Calculated properties

Si3Sn (No. 51) / PET-OMAD-S (machine-learned potential) / unit cell volume: 183.4 Å³ / number of formula units Z: 2
Cd2ZnTe3 (Pm) / Stillinger-Weber (force field) / unit cell volume (Z = 2): 384.0 Å³
CdHg6Se2Te5 (No. 160) / PBE / unit cell volume (hexagonal axes): 1472 Å³ / number of formula units Z: 3
AlF5Hg (No. 15) / r2SCAN / unit cell volume: 367.6 Å³ / number of formula units Z: 4
AlGaN2 (No. 156) / SevenNet-0 (machine-learned potential) / unit cell volume: 44.65 Å³ / number of formula units Z: 1
KCuSc2Se4 (Cmcm) / r2SCAN+rVV10 / unit cell volume: 725.1 Å³ / number of atoms in the cell: 32
Y2AuH4 (I4/mmm) / r2SCAN / unit cell volume: 167.9 Å³ / number of formula units Z: 2
ordered MnS0.5Se0.5 (No. 166) / PET-OMat-S (machine-learned potential) / unit cell volume (hexagonal axes): 210.5 Å³ / number of atoms in the cell: 12
ordered Cd0.125Hg0.5Zn0.375Te (No. 160) / PET-OMat-S (machine-learned potential) / unit cell volume (hexagonal axes): 1634 Å³ / number of atoms in the cell: 48
zinc-blende BeS (F-43m) / PET-OMAD-S+D3(BJ) (machine-learned potential) / unit cell volume (Z = 4): 110.2 Å³
Al19Rh6 (No. 12) / r2SCAN / unit cell volume (Z = 4): 1567 Å³
Au3Co3Sn2 (No. 38) / PBEsol / unit cell volume (16 atoms): 258.4 Å³
AlGeNd (No. 109) / LDA / unit cell volume (Z = 4): 253.3 Å³ / volume per atom: 21.11 Å³
ZrCl3 (C2/m) / r2SCAN+rVV10 / unit cell volume: 407.5 Å³ / number of atoms in the cell: 16
SrTiO3 (Amm2) / PBEsol / unit cell volume (10 atoms): 118.6 Å³
AlN4Sc3 (No. 47) / r2SCAN / unit cell volume: 85.92 Å³ / number of formula units Z: 1